silicon-III, uniaxial strain ∥ [001]: +3%, transverse dimensions constant
functional: MACE-MPA-0 (machine-learned potential)
strain energy: 6.564 meV/atom
σ_uniaxial (tensile > 0): 3.772 GPa

diiron silicide [P-3m1, trigonal], +1% (0001) biaxial strain
functional: SevenNet-l3i5 (machine-learned potential)
strain energy: 3.183 meV/atom
average in-plane normal stress (+ tensile, − compressive): 4.714 GPa

Ca1 Cu1 F6 [R-3, rhombohedral], -0.8% (0001) biaxial strain
functional: SevenNet-l3i5 (machine-learned potential)
strain energy: 0.092 meV/atom
average in-plane normal stress (+ tensile, − compressive): -0.131 GPa

Mo3 Nb1 Se7 Te1 [P3m1, trigonal], +2% (0001) biaxial strain
functional: rev-vdW-DF2
strain energy: 9.781 meV/atom
average in-plane normal stress (+ tensile, − compressive): 3.695 GPa

Br1 Cl4 I1 Rb2 Se1 [I4mm, tetragonal], +1.5% shear, axes [100] and [001]
functional: DFT-r2SCAN
strain energy: 0.153 meV/atom
shear stress τ: 0.119 GPa

Mo1 Nb7 [P4/mmm, tetragonal], +1.5% (110) biaxial strain
functional: DFT-HSE06
remark: doubtful
strain energy: 4.530 meV/atom

Mn2Co3Si [Cmmm], +3% biaxial strain in the (001) plane, other dimensions held
functional: SevenNet-0 (machine-learned potential)
strain energy: 23.05 meV/atom
average in-plane normal stress (+ tensile, − compressive): 10.77 GPa

Co5 Ni1 Rh4 [P-6m2, hexagonal], under uniaxial strain of +1% in the [11-20] direction
functional: PET-OMat-S (machine-learned potential)
strain energy: 1.060 meV/atom
σ_uniaxial (tensile > 0): 2.714 GPa